{"compound": "Ge3Hf2Se", "space_group": "Cmcm", "method": "r²SCAN+rVV10", "net moment [μB/formula unit]": 0.00}
{"compound": "AlS8Zr4", "space_group": "R-3m", "method": "r2SCAN meta-GGA", "net moment [μB/formula unit]": 0.00}
{"compound": "AuCrSe2", "space_group": "P-3m1", "method": "DFT (PBE)", "remark": "another spin order may be lower", "net moment [μB/formula unit]": 3.07}
{"compound": "Ag16InB15Se32", "space_group": "I-4", "method": "r²SCANh", "net moment [μB/formula unit]": 0.00}
{"compound": "TiMnO4", "space_group": "Cmmm", "method": "DFT (PBE)", "remark": "other calculations of this phase find no net moment", "net moment [μB/formula unit]": 3.0}
{"compound": "Mn3O8Pa2", "space_group": "C2/m", "method": "r²SCAN+U", "net moment [μB/formula unit]": 0.00}
{"compound": "Bi2MnZr4", "space_group": "I4/mcm", "method": "r2SCAN meta-GGA", "net moment [μB/formula unit]": 0.00}
{"compound": "CrInRh2", "space_group": "I4/mmm", "method": "DFT (PBEsol)", "net moment [μB/formula unit]": 0.00}
{"compound": "Hf2O8TaTi", "space_group": "C222", "method": "HSE06 hybrid DFT", "remark": "not the ground state", "net moment [μB/formula unit]": 1.00}
{"compound": "AgCr4NiSe8", "space_group": "F-43m", "method": "HSE12", "remark": "doubtful; another spin order may be lower", "net moment [μB/formula unit]": 9.21}
{"compound": "Cu2O4Tl3", "space_group": "C2/c", "method": "r2SCAN meta-GGA", "net moment [μB/formula unit]": 0.00}
{"compound": "LaPtSi", "space_group": "P6_3/mmc", "method": "DFT (PBE)", "net moment [μB/formula unit]": 0.00}
{"compound": "Fe4Ti3", "space_group": "I4/mmm", "method": "DFT (PBEsol)", "remark": "doubtful; another spin order may be lower", "net moment [μB/formula unit]": 6.39}
{"compound": "AgCo7", "space_group": "Fm-3m", "method": "r²SCAN+rVV10", "remark": "another spin order may be lower", "net moment [μB/formula unit]": 13.09}
{"compound": "PbFe2TiO6", "space_group": "R3", "method": "revPBE", "net moment [μB/formula unit]": 0.00}
{"compound": "FLiNiO4S", "space_group": "P-1", "method": "r²SCAN+U", "net moment [μB/formula unit]": 0.00}
{"compound": "PrRuSi2", "space_group": "P2_1/m", "method": "DFT (PBE)", "remark": "4f moments left out", "net moment [μB/formula unit]": 0.00}
{"compound": "La4O28Rb4ReTa7", "space_group": "P1", "method": "r²SCANh", "net moment [μB/formula unit]": 0.00}
{"compound": "Hg2MoSe2", "space_group": "P-3m1", "method": "HSEsol", "net moment [μB/formula unit]": 0.00}
{"compound": "HfO6Ti2", "space_group": "P321", "method": "r²SCAN+rVV10", "net moment [μB/formula unit]": 0.00}
{"compound": "Al72N24O71Se", "space_group": "Cm", "method": "r2SCAN meta-GGA", "net moment [μB/formula unit]": 0.00}
{"compound": "Ir2MgZn5", "space_group": "Amm2", "method": "r2SCAN meta-GGA", "net moment [μB/formula unit]": 0.00}
{"compound": "B2Be3Li2O8Zn", "space_group": "P-4", "method": "r2SCAN meta-GGA", "net moment [μB/formula unit]": 0.00}
{"compound": "Co2Fe3Mn", "space_group": "Cmmm", "method": "DFT (PBEsol)", "remark": "another spin order may be lower", "net moment [μB/formula unit]": 12.79}